DFT results

crystal & symmetry & method & bulk modulus [GPa] \\
\hline
CeCo12B6 & R-3m & r2SCAN meta-GGA & 221 \\
Sr5GeSi2 & I4/mcm & r2SCAN meta-GGA & 33 \\
La3Ag2Al7 & R-3m & r2SCAN meta-GGA & 80 \\
MnVO4 & P-1 & r²SCAN+U & 139 \\
Gd2ZrO5 & P2_1/c & r2SCAN meta-GGA & 159 \\
Ba2Au3Sn4As & P-4m2 & r2SCAN meta-GGA & 62 \\
Ba3CrS5 & P6_3/mcm & r²SCAN+rVV10 & 49 \\
Mg3Au5 & Cmmm & r2SCAN meta-GGA & 106 \\